Simulation summary

Zr3CuO in Cmcm was studied in DFT (r2SCAN), where its resistivity rise at 300 K equals 0.36 % per K, its resistivity at 77 K equals 16 μΩ cm, its resistivity of 8nm wire along best of three axes at 300 K equals 59 μΩ cm, its current weighted mean free path at 300 K equals 2.3 nm, its Drude lifetime at 300 K equals 5.7 fs and its electronic thermal conductivity by Wiedemann Franz at 300 K equals 8.0 W/(m K).
BaPdSb2 in Cmcm was studied in PBEsol + spin-orbit coupling, where its superconducting temperature at other mu star (0.10) equals 0.27 K and its superconducting temperature at other mu star (0.16) equals 0.00 K.
Within DFT (r2SCAN), YScAgAu in F-43m is found to have a states at the Fermi level of 0.62 per eV per atom.
Within r²SCAN+rVV10, BeAlB in F-43m (temperature: 300, grain: 20) is found to have a share of the heat-carrying phonons' scattering that is by four-phonon collisions at 300 K by the Boltzmann equation in r2SCAN of 5.2 % and a free path beyond which half of the heat is carried at 300 K by the Boltzmann equation in r2SCAN of 80.3 nm.
Within DFT (LDA), Pb4S3Te in Cmmm is found to have a highest zone-centre vibration of the computed cell of 205.5 cm⁻¹.
Within r²SCAN + spin-orbit coupling, Cs3Pb2MgF9 in P-3m1 is found to have a valence spin splitting of 0.00 meV, a valence spin splitting coefficient α of 0.00 eV Å, a conduction spin splitting of 0.00 meV and a conduction spin splitting coefficient α of 0.00 eV Å.
Within r²SCAN+rVV10, SnS2 in R-3m (temp. 300 K) is found to have a lattice thermal conductivity within one 100 nm grain (a) of 9.2 W/(m K), a lattice thermal conductivity within one 100 nm grain (b) of 9.2 W/(m K) and a lattice thermal conductivity within one 100 nm grain (c) of 0.92 W/(m K).
A vacancy on the Ge sublattice (VGe) in ilmenite-type ZnGeO3 in R-3 was studied in r²SCAN with HSE06 band edges, where its unpaired electrons (charge -3) equals 1 and its unpaired electrons (charge -4) equals 0.00.
Within SevenNet-l3i5 (machine-learned potential), MnFeSi in Cm is found to have an energy of formation of -0.4 eV per atom.
Ta3Pb in I-42m (-4.5% equibiaxial strain in (110), other strain components zero) was studied in SevenNet-l3i5 (machine-learned potential), where its energy relative to the unstrained cell equals 78.48 meV/atom and its mean in-plane stress, positive in tension equals -15.91 GPa.
MnSc3Se6 in R-3 was studied in DFT (r2SCAN), where its mean Bader charge (Mn) equals 1.21 e, its mean Bader charge (Sc) equals 1.80 e and its mean Bader charge (Se) equals -1.10 e.
Sc2Si3 in Imm2 was studied in hybrid DFT (HSE06), where its density of states within about 0.2 eV of the Fermi level equals 0.285 states/eV per atom.
C4H6EuN3O7 in P3221 was studied in r²SCAN+rVV10, where its mean Bader charge (Eu) equals 2.23 e, its mean Bader charge (C) equals 1.12 e, its mean Bader charge (O) equals -1.26 e, its mean Bader charge (N) equals -0.56 e and its mean Bader charge (H) equals 0.63 e.
Within DFT (r2SCAN), Ba2CuMoO6 in C2/m is found to have an elastic constant (C11) of 173 GPa, an elastic constant (C12) of 71.4 GPa, an elastic constant (C13) of 60.5 GPa, an elastic constant (C22) of 214 GPa, an elastic constant (C23) of 70.1 GPa and an elastic constant (C33) of 198 GPa.
RbNaMoS4 in P21/m was studied in hybrid DFT (HSE06), where its calculated band gap equals 2.1 eV.
Within DFT (r2SCAN), LiHg3 in P63/mmc is found to have a shear modulus of 7.3 GPa, a Young's modulus of 20.2 GPa, a Poisson ratio of 0.39, a density of 11.8 g/cm³, a hydrostatic bulk modulus of 31.2 GPa and a universal anisotropy index of 0.08.
Within r²SCAN + spin-orbit coupling, Mn4Ni8Ga3Ge in R-3m is found to have a spin magnetisation of 1.14 T.
Within DFT (r2SCAN), Ag7AuF12 in Immm is found to have a nearest neighbours (Au–F) of 1.96 Å and a nearest neighbours (Ag–F) of 2.08 Å.
Within DFT (r2SCAN), ordered W0.25Mo0.75 in Fm-3m is found to have a mean phonon frequency (W) of 147 cm-1 and a mean phonon frequency (Mo) of 204 cm-1.
Within DFT (r2SCAN), the (010) surface of FeNi2 in Immm is found to have a surface energy of 2.6 J/m².
HfNbS3 in C2/m was studied in DFT (r2SCAN), where its net moment equals 0.0 μB per atom.
Within DFT (r2SCAN), Sr2Al3Si in Pmm2 is found to have a shear modulus of 39.7 GPa, a Young's modulus of 93.8 GPa, a Poisson ratio of 0.18, a density of 2.95 g/cm³, a hydrostatic bulk modulus of 46.7 GPa and a universal anisotropy index of 0.42.
A (11-20) slab of ordered Mg0.8Zn0.2Se in R3m (4.1 Å thick) was studied in hybrid DFT (HSE06), where its surface ionization energy equals 6.8 eV.
Within hybrid DFT (HSE06), NaGe3P3 in Pmc21 is found to have an electronic permittivity of 8.13, a refractive index of 2.85, a birefringence of 0.576, a reflectance below the gap of 0.231 and an electronic polarisability of 26.8 Å³ per formula unit.